DFT results

## CsAcCl4 (I41/amd), no spin
PBE results
ΔH_f: -2.3 eV per atom

## MoVC2 (P-3m1)
r2SCAN results
ΔH_f: -0.2 eV per atom

## RuTeSe (Pmn21, #31)
r2SCAN+rVV10 results
ΔH_f: -0.4 eV per atom

## Pt4TeS3 (I-42m)
PET-OMAD-S (machine-learned potential) results
ΔH_f: -0.3 eV per atom

## Pt4Ag4Hg (I4/mmm)
r2SCAN results
ΔH_f: 0.0 eV per atom

## MoVCSi (P3m1, #156)
PBEsol results
ΔH_f: -0.3 eV per atom

## WPbBa2O6 (I4/m, #87)
r2SCAN results
ΔH_f: -2.5 eV per atom

## Na5K3S4 (P-43m, #215)
PBEsol results
ΔH_f: -1.0 eV per atom

## stannite-type copper magnesium tin sulfide
r2SCAN results
ΔH_f: -0.7 eV per atom

## tetragonal lutetium oxyhydroxide
r2SCAN+D4 results
ΔH_f: -2.9 eV per atom

## TiCu2F8 (P-1, #2)
r2SCAN+U results
ΔH_f: -2.6 eV per atom

## CoMgSi (P4/nmm, #129)
r2SCAN results
ΔH_f: -0.3 eV per atom

## Mn7K2S8 (C2, #5)
r2SCAN results
ΔH_f: -1.2 eV per atom

## potassium hexafluorostannate(IV) (K2SnF6) (P42/mnm, #136)
r2SCAN results
ΔH_f: -3.0 eV per atom

## SbAsTeSe2 (R3m, #160)
HSE06+D3 results
ΔH_f: -0.2 eV per atom

## ZnBaAs2 (Imm2, #44)
r2SCANh results
ΔH_f: -0.9 eV per atom

## SnBiSbSe4, sheet
PBE results
ΔH_f: -0.4 eV per atom

## NaFe4Sb12 (Im-3)
r2SCAN results
ΔH_f: 0.0 eV per atom

## delta-Al3Pd2 (P-3m1, #164)
PBE results
ΔH_f: -0.8 eV per atom

## ScSn4 (Cmmm)
r2SCAN results
ΔH_f: -0.2 eV per atom

## TaCBr (Pmmn)
r2SCAN+rVV10 results
ΔH_f: -0.6 eV per atom

## CuNa3Te2 (Ibam, #72)
r2SCAN results
ΔH_f: -0.8 eV per atom

## Cu2ZnSnSe2S2 (C2), 1 + 1 superlattice
PET-MAD-S 1.6 (machine-learned potential) results
ΔH_f: -0.5 eV per atom

## Ag3Pd (I4/mmm, #139)
r2SCAN results
ΔH_f: -0.1 eV per atom